Simulation summary

film of InSe (0001) [P63/mmc] on cubic ZnSe (111)A / r²SCAN+rVV10 / work of separation 0.36 J/m² / shortest distance across 2.95 Å / interface dipole -0.50 eV
AlZr2C [R-3m, #166] / r2SCAN / density 5.315 g/cm³ / mean distance to the nearest neighbour 2.483 Å / lattice constant a 3.316 Å / lattice constant c 21.79 Å / mean distance from the Zr site to its 3 nearest neighbours 2.298 Å; vs measured: AlZr2C (P63/mmc): density = 5.3 g/cm³ (theoretical density from lattice parameters)
Mg2TeSe [R-3m] / r2SCAN / calculated least direct gap with spin-orbit coupling 1.82 eV
SnCu8 [I4/mmm, #139] / optB88-vdW / density of states within about 0.2 eV of the Fermi level 0.285 states/eV per atom
Ca3AsCl3 [Pm-3m, #221] / r²SCAN+rVV10 / electron density of states mass 1.3 m_e / effective density of conduction states at 300 K 3.8e+19 per cm³ / distance to the next conduction band 0.00 eV / hole mass 0.57 m_e / hole density of states mass 1.1 m_e / effective density of valence states at 300 K 3.1e+19 per cm³
SrMgMn(PO4)2 [P-1] / r²SCAN+U / volume 12.1 Å³ per atom
VNbO5 [P4/n, #85] / r2SCAN / density 4.03 g/cm³ / energy above competing phases 7 meV/atom / cohesive energy 6.33 eV/atom
SnCa6O8 [Fm-3m, #225], P replacing O (6-fold site), 1 in every 16 substituted / r2SCAN / net spin moment of the cell 0.999 μB / largest spin moment on one atom 0.336 μB